Compound; Symmetry; Theory; Remark; Result
Cu(110) [Fm-3m]/ZrO2(110) [Fm-3m] interface, fit 4; -; r2SCAN+rVV10; this method failed a lab check: work of separation; W_sep 1.33 J/m²
Y4InN2S; P-6m2; r2SCAN; -; "real permittivity ε′ at 633 nm 4.1; imaginary part of the dielectric function at 633 nm 7.7"